RbTl4I5 (space group Immm)
functional: r2SCAN+SOC
valence-band spin splitting: 0.00 meV
valence-band spin-splitting coefficient α: 0.00 eV Å
spin splitting of the conduction band: 0.00 meV
conduction band spin splitting parameter αc: 0.00 eV Å

LiGaSe2 (space group Pna21)
functional: r2SCAN+SOC
valence-band spin splitting: 0.00 meV
valence-band spin-splitting coefficient α: 0.12 eV Å
spin splitting of the conduction band: 0.00 meV

CsGaUO2(PO4)2 (space group P-1)
functional: r2SCAN+SOC
valence-band spin splitting: 0.00 meV
valence-band spin-splitting coefficient α: 0.00 eV Å
spin splitting of the conduction band: 0.00 meV
conduction band spin splitting parameter αc: 0.00 eV Å

CsGaO₂ (space group Cmce)
functional: r2SCAN+SOC
valence-band spin splitting: 0.00 meV
valence-band spin-splitting coefficient α: 0.00 eV Å
spin splitting of the conduction band: 0.00 meV
conduction band spin splitting parameter αc: 0.00 eV Å

KS2AtO8 (space group C2/m)
functional: r2SCAN+SOC
valence-band spin splitting: 0.00 meV
valence-band spin-splitting coefficient α: 0.00 eV Å
spin splitting of the conduction band: 0.00 meV
conduction band spin splitting parameter αc: 0.00 eV Å

FrSbO₃ (space group R3̄)
functional: r2SCAN+SOC
valence-band spin splitting: 0.00 meV
valence-band spin-splitting coefficient α: 0.00 eV Å
spin splitting of the conduction band: 0.00 meV
conduction band spin splitting parameter αc: 0.00 eV Å

Fr₂KBr₃ (space group P3̄m1)
functional: r2SCAN+SOC
valence-band spin splitting: 0.00 meV
valence-band spin-splitting coefficient α: 0.00 eV Å
spin splitting of the conduction band: 0.00 meV
conduction band spin splitting parameter αc: 0.00 eV Å

RbNaAgBi (space group P2₁/m)
functional: r2SCAN+SOC
valence-band spin splitting: 0.00 meV
valence-band spin-splitting coefficient α: 0.00 eV Å
spin splitting of the conduction band: 0.00 meV
conduction band spin splitting parameter αc: 0.00 eV Å

TlPt₃O₄ (space group Fm3̄m)
functional: r2SCAN+SOC
valence-band spin splitting: 0.00 meV
valence-band spin-splitting coefficient α: 0.00 eV Å
spin splitting of the conduction band: 0.00 meV
conduction band spin splitting parameter αc: 0.00 eV Å

K₄Sr₂SnP₄ (space group Cc)
functional: r2SCAN+SOC
valence-band spin splitting: 0.00 meV
valence-band spin-splitting coefficient α: 0.05 eV Å
spin splitting of the conduction band: 0.00 meV

CaPdF₆ (space group P3̄1c)
functional: r2SCAN+SOC
valence-band spin splitting: 0.00 meV
valence-band spin-splitting coefficient α: 0.00 eV Å
spin splitting of the conduction band: 0.00 meV
conduction band spin splitting parameter αc: 0.00 eV Å

Ba₂NbO₃N (space group Immm)
functional: r2SCAN+SOC
valence-band spin splitting: 0.00 meV
valence-band spin-splitting coefficient α: 0.00 eV Å
spin splitting of the conduction band: 0.00 meV
conduction band spin splitting parameter αc: 0.00 eV Å

Rb₂In₂As₂O (space group C2/m)
functional: r2SCAN+SOC
valence-band spin splitting: 0.00 meV
valence-band spin-splitting coefficient α: 0.00 eV Å
spin splitting of the conduction band: 0.00 meV
conduction band spin splitting parameter αc: 0.00 eV Å

Sr₅Ge₂Te₂ (space group Cmce)
functional: r2SCAN+SOC
valence-band spin splitting: 0.00 meV
valence-band spin-splitting coefficient α: 0.00 eV Å
spin splitting of the conduction band: 0.00 meV
conduction band spin splitting parameter αc: 0.00 eV Å

Sr2(Cl2)(SeO4)2 (space group C2/m)
functional: r2SCAN+SOC
valence-band spin splitting: 0.00 meV
valence-band spin-splitting coefficient α: 0.00 eV Å
spin splitting of the conduction band: 0.00 meV
conduction band spin splitting parameter αc: 0.00 eV Å

CsAlMo₂O₈ (space group P3̄m1)
functional: r2SCAN+SOC
valence-band spin splitting: 0.00 meV
valence-band spin-splitting coefficient α: 0.00 eV Å
spin splitting of the conduction band: 0.00 meV
conduction band spin splitting parameter αc: 0.00 eV Å

ordered Mg₀.₅Zn₀.₅F₂ (space group Pnc2)
functional: r2SCAN+SOC
valence-band spin splitting: 0.00 meV
spin splitting of the conduction band: 0.00 meV

Ag₂S (space group Cmcm)
functional: r2SCAN+SOC
valence-band spin splitting: 0.00 meV
valence-band spin-splitting coefficient α: 0.00 eV Å
spin splitting of the conduction band: 0.00 meV
conduction band spin splitting parameter αc: 0.00 eV Å

UOCl4 (space group I4/m)
functional: r2SCAN+SOC
valence-band spin splitting: 0.00 meV
valence-band spin-splitting coefficient α: 0.00 eV Å
spin splitting of the conduction band: 0.00 meV
conduction band spin splitting parameter αc: 0.00 eV Å

Al₃BC₃ (space group P6₃/mmc)
functional: r2SCAN+SOC
valence-band spin splitting: 0.00 meV
valence-band spin-splitting coefficient α: 0.00 eV Å
spin splitting of the conduction band: 0.00 meV
conduction band spin splitting parameter αc: 0.00 eV Å

Mg₂SiSe₄ (space group I4̄2m)
functional: r2SCAN+SOC
valence-band spin splitting: 55 meV
spin splitting of the conduction band: 0.00 meV

GaMo₃S₆ (space group Imm2)
functional: r2SCAN+SOC
valence-band spin splitting: 20 meV
valence-band spin-splitting coefficient α: 0.11 eV Å
spin splitting of the conduction band: 0.00 meV

C₂₈H₃₇N₃O₉ (space group P1)
functional: r2SCAN+SOC
valence-band spin splitting: 0.00 meV
spin splitting of the conduction band: 0.00 meV

C₅H₄NO₃PSn (space group P2₁/c)
functional: r2SCAN+SOC
valence-band spin splitting: 0.00 meV
valence-band spin-splitting coefficient α: 0.00 eV Å
spin splitting of the conduction band: 0.00 meV
conduction band spin splitting parameter αc: 0.00 eV Å